First-principles data

SrCaPd2In4 [Amm2] / r2SCAN / small-sphere absorption in water over the 400–700 nm range: 18 μm²/μm³ / small-sphere absorption in water over the 700–1350 nm range: 6.1 μm²/μm³
Si0.3125Ge0.59375Sn0.09375/Ge0.09375Si0.90625 interface, coherently strained to (001)-oriented Ge / HSE06 + spin-orbit coupling / conduction band lineup (second layer measured from the first layer): -0.700 eV / valence band lineup (first layer measured from the second layer): 0.343 eV / calculated Eg(first layer): 0.838 eV / calculated Eg(second layer): 0.481 eV
Ba3PaTi2O9 [P-3m1] / r2SCAN / average Bader volume of Ba: 21.8 Å³ / average Bader volume of Pa: 14.9 Å³ / average Bader volume of Ti: 7.4 Å³ / average Bader volume of O: 13.1 Å³
La2Pt4Si3Sb [P-4m2] / r2SCAN / ε2^inter(0.5 eV): 65 / ε2^inter(0.75 eV): 32 / ε2^inter(1 eV): 23 / ε2^inter(1.25 eV): 19 / ε2^inter(1.5 eV): 15 / ε2^inter(2 eV): 15
Ca2La2Sb2N [I4/mmm] / r²SCAN+rVV10 / DOS at EF: 0.47 per eV per atom
FeOF (iron oxyfluoride) [P42/m] / HSE06 / optical dielectric constant: 4.00 / n: 2.00 / linear birefringence: 0.205 / sub-bandgap reflectance: 0.111 / optical polarizability: 3.91 Å³ per formula unit
Sr4Zr3TiO12 [P-1] / r2SCAN (remark: without LO-TO splitting) / highest Γ-point phonon frequency: 811 cm⁻¹
PbTi3O7 (100) with a TaN (10-11) (P-6m2) overlayer / r²SCAN+rVV10 / minimum interfacial distance: 1.87 Å / interface dipole potential step ΔV: 1.00 eV
SnCd5S2Te4 [Cm] / r2SCAN (remark: doubtful: two programs disagree under PBEsol) / a-axis length: 18.12 Å
SnGe [P3m1] / r2SCAN / lowest ω_opt(Γ) (< 0 if imaginary): 37.88 cm⁻¹
rhombohedral BiAlO3 [R3c], point defect Ni_i / the study of a defect (r²SCAN, against HSE06's band edges) / formation energy of the defect with the Fermi level at mid-gap, under growth conditions that favour it: 1.80 eV / midgap interstitial formation energy E_form relative to the elemental phase: 1.61 eV
PrNbO4 (praseodymium niobate) [C2/c] / r2SCAN (remark: without LO-TO splitting) / highest Γ-point phonon frequency: 811 cm⁻¹